Computed values

With r2SCAN+rVV10 with HSE06 band edges, we obtain for P42/mnm SnO2(110) on I-42d MgGeP2(110) a valence offset (film less substrate) of -2.30 eV and a conduction offset (film less substrate) of -1.53 eV.

Calculations on C3H6ClNO [P2_1/c, #14] with r2SCAN+rVV10 yield an electron density of states mass of 3.3 m_e, an effective density of conduction states at 300 K of 1.5e+20 per cm³, a distance to the next conduction band of 0.07 eV, a hole mass of 8.6 m_e, a hole density of states mass of 16 m_e and an effective density of valence states at 300 K of 1.6e+21 per cm³.

With r2SCAN meta-GGA, we obtain for the Pr-Ni-Sn compound PrNi5Sn [P6_3/mmc, #194] an electrons per atom (filled shells, Sn 5p) of 2.9 and a band centre from the Fermi level (filled shells, Sn 5p) of -3.67 eV.

Calculations on Ca6AuN3 (calcium gold nitride) [P2_1/m, #11] with r2SCAN meta-GGA yield a nearest neighbours (Ca–N) of 2.34 Å and a nearest neighbours (Ca–Au) of 3.09 Å.

With r2SCAN+rVV10, we obtain for La2 S1 Te1 [R-3m, #166] a volume of 29 Å³ per atom.

Calculations on the Y-Ag-In compound YAg2In4 [P4/mmm, #123] with GGA-PBEsol yield a resistivity at 300 K of 21 μΩ cm.

Calculations on Ba2WO3F4 [Cc] with r2SCAN meta-GGA (remark: signs depend on the cell's orientation) yield a piezoelectric stress coefficient (e31) of 0.00 C/m², a piezoelectric stress coefficient (e32) of -0.09 C/m², a piezoelectric stress coefficient (e33) of 0.49 C/m² and a piezoelectric stress coefficient (e35) of -0.37 C/m².

Calculations on the Cu-Ga compound Cu3Ga [Imm2, #44] with r2SCAN meta-GGA yield a colour CIELAB (L*) of 82, a colour CIELAB (a*) of 10, a colour CIELAB (b*) of 2 and a colour CIELAB (C*) of 10.

With r2SCAN meta-GGA, we obtain for Ni12Zn3Ga [P4/mmm] a plasma frequency of 4.59 eV, a rms Fermi velocity of 3.81 ×10⁵ m/s, a resistivity times mean free path of 10.4 ×10⁻¹⁶ Ω m², a lowest plasma frequency of 4.26 eV, a highest plasma frequency of 4.75 eV and a resistivity times mean free path along best axis of 9.57 ×10⁻¹⁶ Ω m².

Calculations on In3AsTeSe2 [Cm] with r2SCAN+rVV10 yield a shear modulus of 16.9 GPa, a Young's modulus of 43.1 GPa, a Poisson ratio of 0.27, a density of 5.39 g/cm³, a hydrostatic bulk modulus of 31.5 GPa and a universal anisotropy index of 1.1.

With DFT-LDA, we obtain for Sb1 Sc2 Te1 [R3m, #160] a density of states within about 0.2 eV of the Fermi level of 0.647 states/eV per atom and a mean Fermi velocity of 3.077 10⁵ m/s.

Calculations on SrMg3Al2 [C2/m] with r2SCAN meta-GGA yield a calculated band gap of 0.0 eV.

With GAM, we obtain for a neutral Ar interstitial in La2TiIr4P3 [P-4m2] (30-atom cell) a density of states within about 0.4 eV of the Fermi level of 0.622 states/eV per atom.

With BEEF-vdW, we obtain for spinel manganese ferrite [Fd-3m, #227] an elastic constant C33 of 190 GPa, an elastic constant C44 of 69.5 GPa and an elastic constant C66 of 69.5 GPa.

With r2SCAN meta-GGA, we obtain for Fe4GaSb12 (iron gallium antimonide) [Im-3, #204] a highest NQR line (Sb) of 70.4 MHz.

Calculations on BiCrBr6 [C2] with AM05+U+SOC yield a net moment of 0.4 μB per atom.